Within PET-OMat-S (machine-learned potential), Ta2NbN3 in P-6m2, No. 187 is found to have a conventional cell volume (Z = 2) of 131.8 Å³.

Zr3O in P321, No. 150 was studied in GGA-PBEsol, where its conventional cell volume (36 atoms) equals 628.9 Å³ and its volume per atom equals 17.47 Å³.

Within MACE-MPA-0 (machine-learned potential), CdMgSSe in P3m1, No. 156 is found to have a conventional cell volume of 106.8 Å³ and a number of formula units Z of 1.

Within LDA, Ga2Al2N3As in Cmm2, No. 35 is found to have a conventional cell volume (16 atoms) of 212.0 Å³ and a volume per atom of 13.25 Å³.

Within SevenNet-0 (machine-learned potential), CdHgS2 in R3m is found to have a conventional cell volume (hexagonal axes) of 320.6 Å³ and a number of formula units Z of 3.

Ti3N in R-3c, No. 167 was studied in r²SCAN, where its conventional cell volume (hexagonal axes, 24 atoms) equals 330.2 Å³ and its volume per atom equals 13.76 Å³.

Within r²SCAN, YWAs3 in P21/m, No. 11 is found to have a conventional cell volume (Z = 2) of 301.4 Å³.

ScRh6C2Se2 in Pm, No. 6 was studied in BLYP, where its conventional cell volume (11 atoms) equals 176.3 Å³ and its volume per atom equals 16.03 Å³.

Within PET-OMat-S (machine-learned potential), Ru3Pt5Al8 in Pm-3m, No. 221 is found to have a conventional cell volume of 225.8 Å³ and a number of atoms in the cell of 16.

Ba2Mg3Si in R-3m, No. 166 was studied in GGA-PBEsol, where its conventional cell volume (hexagonal axes, Z = 3) equals 508.5 Å³.

GaPSe4 in P-42c, No. 112 was studied in r2SCAN+D3(BJ), where its conventional cell volume (Z = 2) equals 330.9 Å³.

Within GGA-PBEsol, RbKPb2P2 in P3m1, No. 156 is found to have a conventional cell volume of 189.2 Å³ and a number of atoms in the cell of 6.

Ti4N3 in I4/mmm, No. 139 was studied in SevenNet-0 (machine-learned potential), where its conventional cell volume (14 atoms) equals 152.4 Å³ and its volume per atom equals 10.88 Å³.

Cs2TeS in Pnma, No. 62 was studied in r2SCAN+rVV10, where its conventional cell volume equals 643.7 Å³, its number of atoms in the cell equals 16 and its volume per atom equals 40.23 Å³.

Within HSEsol, Li4AgI5 in I-4, No. 82 is found to have a conventional cell volume of 641.4 Å³, a number of formula units Z of 2 and a volume per atom of 32.07 Å³.

Within rVV10, Sn2GeSb6S3Te9 in Cm, No. 8 is found to have a conventional cell volume of 1330 Å³, a number of formula units Z of 2 and a volume per atom of 31.66 Å³.